Simulation summary

According to r2SCAN+rVV10, C₆H₆CuN₂O₄ (C2/c, No. 15) has a shear modulus of 13.8 GPa, an E-modulus of 36.3 GPa, a Poisson's ratio σ of 0.31, a density ρ of 2.15 g/cc, a K of 28.6 GPa and a universal elastic anisotropy index of 3.3.

At the r2SCAN+rVV10 level, Ir₂SnS₅ (P2/m, No. 10) shows a shear modulus of 34.8 GPa, an E-modulus of 86.8 GPa, a Poisson's ratio σ of 0.25, a density ρ of 7.11 g/cc, a K of 39.2 GPa and a universal elastic anisotropy index of 5.2.

According to r2SCAN+rVV10, Au₂Ag₆Te₃S (C2, No. 5) has a shear modulus of 11 GPa and an E-modulus of 31 GPa.

At the r2SCAN meta-GGA level, Ca₃SiBr₂ (Immm, No. 71) shows a shear modulus of 19 GPa and an E-modulus of 46 GPa.

According to r2SCAN meta-GGA, InMgBa₃ (Cmcm, No. 63) has a shear modulus of 10.1 GPa, an E-modulus of 24.6 GPa, a Poisson's ratio σ of 0.22, a density ρ of 4.07 g/cc, a K of 14.5 GPa and a universal elastic anisotropy index of 0.53.

According to r2SCAN meta-GGA, In₄Rh₂YCa (Amm2, No. 38) has a shear modulus of 28.0 GPa, an E-modulus of 75.6 GPa, a Poisson's ratio σ of 0.35, a density ρ of 7.54 g/cc, a K of 84.2 GPa and a universal elastic anisotropy index of 2.3.

According to r2SCAN+U, V₇TiO₁₂ (P1, No. 1) has a shear modulus of 93.2 GPa, an E-modulus of 245 GPa, a Poisson's ratio σ of 0.31, a density ρ of 4.86 g/cc, a K of 216 GPa and a universal elastic anisotropy index of 0.11.

According to r2SCAN meta-GGA, Pt₃NiCa₂Ge₄ (P4̄m2, No. 115) has a shear modulus of 28.8 GPa, an E-modulus of 79.8 GPa, a Poisson's ratio σ of 0.39, a density ρ of 9.23 g/cc, a K of 115 GPa and a universal elastic anisotropy index of 0.70.